Calculated properties

monoclinic HfN₈Si₄Zr [Pm, monoclinic] / DFT (PBEsol) / unit cell volume 171.2 Å³ / number of atoms in the cell 14 / volume per atom 12.23 Å³